Simulation summary

- Zn2GaAl (C2/m), at 16 GPa: mBEEF density of states within about 0.2 eV of the Fermi level 0.269 states/eV per atom, mean Fermi velocity 14.30 10⁵ m/s
- cubic VPbO<sub>3</sub>: SCAN density of states within about 0.2 eV of the Fermi level 0.313 states/eV per atom, spin polarisation near the Fermi level 99.97 %, largest spin moment on one atom 1.044 μB
- Zn<sub>4</sub>GeTeSe<sub>4</sub> (I4/m): N12 density of states within about 0.2 eV of the Fermi level 0.159 states/eV per atom
- IrRuCaSi<sub>2</sub>(100) slab (I-4m2), 6.2 Å thick: r2SCAN+SOC density of states within about 0.2 eV of the Fermi level 0.584 states/eV per atom
- Pd8Al (I4/mmm), (001) surface, 3.9 Å film: SG4 density of states within about 0.2 eV of the Fermi level 1.378 states/eV per atom
- HfNb2P (Cmcm): LDA (VWN) density of states within about 0.2 eV of the Fermi level 0.464 states/eV per atom
- V<sub>4</sub>WC<sub>5</sub> (P-6m2), keeping the WMo<sub>4</sub>C<sub>5</sub> lattice: HISS density of states within about 0.2 eV of the Fermi level 0.130 states/eV per atom, spin polarisation near the Fermi level 78.29 %, largest spin moment on one atom 1.139 μB
- BaCuSnSb (Cmcm): DFT-PBEsol density of states within about 0.2 eV of the Fermi level 0.384 states/eV per atom, shear modulus (Hill average) 24.90 GPa, Young's modulus (Hill average) 64.70 GPa, Poisson's ratio (Hill average) 0.299, longitudinal speed of sound in a polycrystal 3.542 km/s, transverse speed of sound in a polycrystal 1.896 km/s